## hexagonal AcTeF (No. 187)
r2SCAN+rVV10 shifted to the HSE06 gap results
calculated energy difference ΔE (absorption onset minus band gap): 0.11 eV
direct optical absorption onset E_onset at 10 μm⁻¹: 3.18 eV
589 nm absorption coefficient due to k-conserving transitions: 1.7 per μm
photovoltaic efficiency limit of a 0.5 μm film from direct optical transitions: 23.0 %

## CrI2·2H2O (C2/m)
r2SCAN+U+rVV10 shifted to the HSE06 gap results
calculated energy difference ΔE (absorption onset minus band gap): 0.23 eV
direct optical absorption onset E_onset at 10 μm⁻¹: 4.10 eV
589 nm absorption coefficient due to k-conserving transitions: 0.00 per μm
photovoltaic efficiency limit of a 0.5 μm film from direct optical transitions: 7.8 %

## K2HgSnSe4 (I-42m)
r2SCAN+rVV10 shifted to the HSE06 gap results
calculated energy difference ΔE (absorption onset minus band gap): 0.07 eV
direct optical absorption onset E_onset at 10 μm⁻¹: 2.86 eV
589 nm absorption coefficient due to k-conserving transitions: 0.00 per μm
photovoltaic efficiency limit of a 0.5 μm film from direct optical transitions: 11.8 %

## monoclinic Ca2TaMoO6 (No. 11)
r2SCAN+U shifted to the HSE06 gap results
calculated energy difference ΔE (absorption onset minus band gap): 0.18 eV
direct optical absorption onset E_onset at 10 μm⁻¹: 2.68 eV
589 nm absorption coefficient due to k-conserving transitions: 0.00 per μm
photovoltaic efficiency limit of a 0.5 μm film from direct optical transitions: 11.0 %

## orthorhombic Al2VO5 (No. 63)
r2SCAN+U shifted to the HSE06 gap results
calculated energy difference ΔE (absorption onset minus band gap): 0.20 eV
direct optical absorption onset E_onset at 10 μm⁻¹: 4.61 eV
589 nm absorption coefficient due to k-conserving transitions: 0.00 per μm
photovoltaic efficiency limit of a 0.5 μm film from direct optical transitions: 11.4 %

## orthorhombic NdOsO4 (No. 33)
r2SCAN shifted to the HSE06 gap results
remark: 4f levels left out
calculated energy difference ΔE (absorption onset minus band gap): 0.09 eV
direct optical absorption onset E_onset at 10 μm⁻¹: 2.32 eV
589 nm absorption coefficient due to k-conserving transitions: 0.00 per μm
photovoltaic efficiency limit of a 0.5 μm film from direct optical transitions: 18.1 %

## KFeP2S7 (C2)
r2SCAN shifted to the HSE06 gap results
calculated energy difference ΔE (absorption onset minus band gap): 0.12 eV
direct optical absorption onset E_onset at 10 μm⁻¹: 2.59 eV
589 nm absorption coefficient due to k-conserving transitions: 0.00 per μm
photovoltaic efficiency limit of a 0.5 μm film from direct optical transitions: 16.5 %

## monoclinic Bi3InSe6 (No. 11)
r2SCAN shifted to the HSE06 gap + SOC results
calculated energy difference ΔE (absorption onset minus band gap): 0.30 eV
direct optical absorption onset E_onset at 10 μm⁻¹: 1.69 eV
589 nm absorption coefficient due to k-conserving transitions: 26 per μm
photovoltaic efficiency limit of a 0.5 μm film from direct optical transitions: 22.5 %

## GaSe2 (P-1)
r2SCAN+rVV10 shifted to the HSE06 gap results
calculated energy difference ΔE (absorption onset minus band gap): 0.10 eV
direct optical absorption onset E_onset at 10 μm⁻¹: 3.24 eV
589 nm absorption coefficient due to k-conserving transitions: 1.4 per μm
photovoltaic efficiency limit of a 0.5 μm film from direct optical transitions: 24.7 %

## Ag2PdAlF6 (P-1)
r2SCAN shifted to the HSE06 gap results
calculated energy difference ΔE (absorption onset minus band gap): 0.29 eV
direct optical absorption onset E_onset at 10 μm⁻¹: 3.30 eV
589 nm absorption coefficient due to k-conserving transitions: 0.00 per μm
photovoltaic efficiency limit of a 0.5 μm film from direct optical transitions: 6.7 %

## monoclinic ordered Rb0.5K1.5CdSn (No. 6)
r2SCAN shifted to the HSE06 gap results
calculated energy difference ΔE (absorption onset minus band gap): 0.34 eV
direct optical absorption onset E_onset at 10 μm⁻¹: 1.56 eV
589 nm absorption coefficient due to k-conserving transitions: 49 per μm
photovoltaic efficiency limit of a 0.5 μm film from direct optical transitions: 5.8 %

## monoclinic FrVP2S7 (No. 5)
r2SCAN+rVV10 shifted to the HSE06 gap results
calculated energy difference ΔE (absorption onset minus band gap): 0.05 eV
direct optical absorption onset E_onset at 10 μm⁻¹: 3.56 eV
589 nm absorption coefficient due to k-conserving transitions: 0.00 per μm
photovoltaic efficiency limit of a 0.5 μm film from direct optical transitions: 6.6 %